With r2SCAN+rVV10 with HSE06 band edges, we obtain for a Cl-on-O antisite defect (Cl(O)) in tetragonal BiOCl [No. 129] (at the allowed chemical potentials that minimize its formation energy) a charge-state +1 formation energy (E_F at the VB maximum) of -0.75 eV, a charge-state 0 formation energy (E_F at the VB maximum) of 2.83 eV and a charge-state -1 formation energy (E_F at the VB maximum) of 6.76 eV.
With r2SCAN with HSE06 band edges, we obtain for a Ta self-interstitial (Taᵢ) in M'-type LuTaO₄ (at the allowed chemical potentials that minimize its formation energy) a charge-state +5 formation energy (E_F at the VB maximum) of -12.78 eV, a charge-state +4 formation energy (E_F at the VB maximum) of -9.77 eV, a charge-state +3 formation energy (E_F at the VB maximum) of -6.65 eV, a charge-state +2 formation energy (E_F at the VB maximum) of -3.08 eV and a charge-state 0 formation energy (E_F at the VB maximum) of 4.99 eV.
With r2SCAN with HSE06 band edges, we obtain for Fe on Li's site in Li4GeO4 [Cmcm] (site 8g at 0.15 0.27 0.25, in the growth that favours it most) a charge-state -3 formation energy (E_F at the VB maximum) of 20.85 eV.
Calculations on a substitutional Zn impurity at the Ga site (Zn(Ga)) in monoclinic Ga₂Se₃ (4a position (0, 0.09, 0), optimal growth conditions for forming this defect) with r2SCAN with HSE06 band edges (remark: further charges may be stable) yield a charge-state 0 formation energy (E_F at the VB maximum) of 0.79 eV and a charge-state -1 formation energy (E_F at the VB maximum) of 1.32 eV.
Calculations on a vacancy on the C sublattice (V(C)) in C₁₅H₁₃F [No. 9] (Wyckoff 4a, (x, y, z) = (0.05, 0.09, 0.11), μ_i fixed by the compound's decomposition products) with r2SCAN+rVV10 with HSE06 band edges yield a charge-state +1 formation energy (E_F at the VB maximum) of 1.04 eV, a charge-state 0 formation energy (E_F at the VB maximum) of 0.69 eV and a charge-state -1 formation energy (E_F at the VB maximum) of 5.20 eV.
With r2SCAN with HSE06 band edges, we obtain for a substitutional Mg impurity at the Sc site (Mg(Sc)) in Ba₃Sc₄O₉ [No. 166] (Wyckoff position 6c at (0, 0, 0.28), growth conditions giving the defect its lowest formation energy) a charge-state +1 formation energy (E_F at the VB maximum) of 1.16 eV.
With r2SCAN with HSE06 band edges, we obtain for a vacancy on the Sn sublattice (V(Sn)) in TiSnO₄ [No. 109] (at the allowed chemical potentials that minimize its formation energy) (remark: further charges may be stable) a charge-state +1 formation energy (E_F at the VB maximum) of 5.09 eV, a charge-state 0 formation energy (E_F at the VB maximum) of 6.46 eV, a charge-state -1 formation energy (E_F at the VB maximum) of 7.73 eV, a charge-state -2 formation energy (E_F at the VB maximum) of 9.52 eV and a charge-state -4 formation energy (E_F at the VB maximum) of 11.40 eV.
Calculations on a vacancy on the H sublattice (V(H)) in C₆H₇NO₂S [No. 7] (Wyckoff 2a, (x, y, z) = (0.93, 0.14, 0.53), μ_i fixed by the compound's decomposition products) with r2SCAN+rVV10 with HSE06 band edges yield a charge-state +1 formation energy (E_F at the VB maximum) of 2.15 eV, a charge-state 0 formation energy (E_F at the VB maximum) of 2.25 eV and a charge-state -1 formation energy (E_F at the VB maximum) of 5.84 eV.
Calculations on a substitutional N impurity at the Te site (N(Te)) in BiSbTe₃ [No. 10] (Wyckoff 2n, x = 0.28, y = 0.5, z = 0.36, optimum growth conditions for this defect to form) with r2SCAN+rVV10 with HSE06 band edges yield a charge-state +1 formation energy (E_F at the VB maximum) of 3.94 eV, a charge-state 0 formation energy (E_F at the VB maximum) of 3.30 eV and a charge-state -1 formation energy (E_F at the VB maximum) of 3.30 eV.
With r2SCAN+rVV10 with HSE06 band edges, we obtain for a substitutional F impurity at the Se site (F(Se)) in BaYCuSe₃ [No. 63] (8f site at (0, 0.36, 0.56), most favorable growth conditions for the defect) a charge-state +1 formation energy (E_F at the VB maximum) of 0.67 eV, a charge-state 0 formation energy (E_F at the VB maximum) of 2.41 eV and a charge-state -1 formation energy (E_F at the VB maximum) of 4.60 eV.
With r2SCAN with HSE06 band edges, we obtain for a Cu self-interstitial (Cuᵢ) in HoCuS₂ [No. 62] (at the allowed chemical potentials that minimize its formation energy) (remark: further charges may be stable) a charge-state +1 formation energy (E_F at the VB maximum) of -0.65 eV and a charge-state -1 formation energy (E_F at the VB maximum) of 4.59 eV.
With r2SCAN+rVV10 with HSE06 band edges, we obtain for a substitutional Sn impurity at the In site (Sn(In)) in HgInAsSe [No. 160] (at the allowed chemical potentials that minimize its formation energy) (remark: Its formation energy is below zero at every Fermi level, so either the crystal takes up this defect in bulk, or a competing phase that would limit it isn't listed) a charge-state +1 formation energy (E_F at the VB maximum) of -0.41 eV and a charge-state 0 formation energy (E_F at the VB maximum) of -0.21 eV.